Q: What does HSE06 give for Cs3KCo2Cl8 in P-3m1, #164?
A: The calculated smallest direct band-gap energy E_g,dir is 4.65 eV.

Task: estimate the r2SCAN+rVV10 shifted to the HSE06 gap result for C6H10Cl6N4Sn in P21/c.
Answer: n (E ∥ c, λ = 589 nm) 1.68, refractive index along a* (λ = 589 nm) 1.83 and refractive index along the b axis at 589 nm 1.84

Task: estimate the MACE-MPA-0 (machine-learned potential) result for VFeCoNi in Pmmm, #47 (under 3 GPa pressure).
Answer: volume 11.1 Å³ per atom

Q: What does r2SCAN+rVV10 give for glassy Al26Si13.2B2.1O39.4N19.4 (remark: a learned potential made the glass)?
A: The harmonic phonon specific heat at 500 K is 1.00 J/(g K) and the harmonic phonon specific heat at 600 K is 1.07 J/(g K).

Q: What does r2SCAN+rVV10 give for the Re(0001)/BaCu2Se2(001) interface?
A: The shortest interatomic distance across the interface is 2.53 Å and the interface dipole (ID) is 0.153 eV.

Q: What does r²SCAN give for SrCo2Ge2 in I4/mmm, #139?
A: The Sr root mean square displacement (1D RMSD) at 0 K is 0.041 Å, the Co root mean square displacement (1D RMSD) at 0 K is 0.042 Å and the Ge root mean square displacement (1D RMSD) at 0 K is 0.041 Å.

Q: What does r2SCAN+rVV10 give for C4H6B12Cs2I12N2 in C2/m?
A: The minimum carbon–hydrogen bond distance d_min is 1.09 Å, the minimum carbon–nitrogen bond distance d_min is 1.15 Å, the B–B nearest-neighbor distance is 1.78 Å, the minimum boron–iodine bond distance d_min is 2.17 Å and the minimum cesium–nitrogen bond distance d_min is 3.17 Å.

Q: What does PBEsol+D3(BJ) give for fluorite-type SrCl2 in Fm-3m, #225 (-1.6% [110] uniaxial strain) (remark: without LO-TO splitting)?
A: The top zone-centre optical mode is 194 cm⁻¹.

Task: estimate the SevenNet-0 (machine-learned potential) result for LaZnAsO in R-3m, #166.
Answer: enthalpy of formation -1.88 eV atom⁻¹

Task: estimate the r²SCAN result for the TlCu2Se2S(110) surface in Cmc2_1, #36.
Answer: γ_surf 0.38 J/m2

Q: What does r2SCAN+rVV10 shifted to the HSE06 gap give for RbAg2PSe3S in Cm, #8?
A: The real part of the refractive index at 589 nm with the electric field 23° off the a axis is 2.55, the refractive index along the b axis at 589 nm is 2.76 and the n (λ = 589 nm, E at 62° to c) is 2.78.

Task: estimate the r²SCAN result for LaSc2Mg in P4mm, #99.
Answer: free-carrier plasma energy without interband screening 2.88 eV, minimum unscreened ħω_p over polarizations 1.67 eV, lowest plasmon frequency 11.42 eV, localised surface plasmon Q factor (−ε_1/ε_2) for 633 nm light 0.48, solar absorptance of an opaque sample 36 % and T_vis of a 10 nm film 27 %